Formula & Space group & Functional & Result \\
\hline
tetragonal Rh$_{5}$Pt$_{2}$ & I4/mmm, No. 139 & Eliashberg theory (on r2SCAN's linear response, with PBEsol's spin-orbit correction) & Sommerfeld coefficient γ (r2SCAN, SOC-corrected where applicable) 32.39 mJ/(mol K²); superconducting transition temperature from anisotropic Eliashberg theory in r2SCAN, including any correction for spin-orbit coupling 0.8 K; electron-phonon coupling constant 0.44; superconducting critical temperature T$_{c}$ from the isotropic Eliashberg equations 0.7 K; London magnetic penetration depth of the defect-free crystal (r2SCAN plus any SOC correction) 34 nm; ξ$_{clean}$ (r²SCAN, incl. spin-orbit coupling correction, if any) 638 nm \\
Sc4Te4Se & C2/m & Eliashberg theory (on r2SCAN's linear response, with PBEsol's spin-orbit correction) & Sommerfeld coefficient γ (r2SCAN, SOC-corrected where applicable) 14.13 mJ/(mol K²); superconducting transition temperature from anisotropic Eliashberg theory in r2SCAN, including any correction for spin-orbit coupling 0.3 K; electron-phonon coupling constant 0.38; superconducting critical temperature T$_{c}$ from the isotropic Eliashberg equations 0.2 K; London magnetic penetration depth of the defect-free crystal (r2SCAN plus any SOC correction) 84 nm; ξ$_{clean}$ (r²SCAN, incl. spin-orbit coupling correction, if any) 2162 nm \\
hexagonal Y$_{3}$InN$_{2}$ & P6$_{3}$/mmc, No. 194 & r2SCAN with the coupling to phonons & Sommerfeld coefficient γ (r2SCAN, SOC-corrected where applicable) 7.50 mJ/(mol K²) \\
cubic Laves phase TaCr$_{2}$ & - & Eliashberg theory (on r2SCAN's linear response, with PBEsol's spin-orbit correction) & Sommerfeld coefficient γ (r2SCAN, SOC-corrected where applicable) 11.77 mJ/(mol K²); superconducting transition temperature from anisotropic Eliashberg theory in r2SCAN, including any correction for spin-orbit coupling 7.2 K; electron-phonon coupling constant 0.75; superconducting critical temperature T$_{c}$ from the isotropic Eliashberg equations 7.4 K; r2SCAN pairing gap variation over the Fermi surface, with spin-orbit correction if any 29 %; London magnetic penetration depth of the defect-free crystal (r2SCAN plus any SOC correction) 67 nm \\
cubic Sc$_{3}$Zn$_{3}$N & Fd$\bar{3}$m, No. 227 & r2SCAN with the coupling to phonons & Sommerfeld coefficient γ (r2SCAN, SOC-corrected where applicable) 8.49 mJ/(mol K²) \\
monoclinic Sc$_{3}$Te$_{2}$S$_{2}$ & C2/m, No. 12 & Eliashberg theory (on r2SCAN's linear response, with PBEsol's spin-orbit correction) & Sommerfeld coefficient γ (r2SCAN, SOC-corrected where applicable) 6.11 mJ/(mol K²); superconducting transition temperature from anisotropic Eliashberg theory in r2SCAN, including any correction for spin-orbit coupling 0.0 K; electron-phonon coupling constant 0.24; superconducting critical temperature T$_{c}$ from the isotropic Eliashberg equations 0.0 K; λ⟨ω²⟩ (r2SCAN, with any SOC correction) 128 meV²; r2SCAN logarithmically averaged phonon energy ħω_log, with the spin-orbit coupling correction if any 19.4 meV \\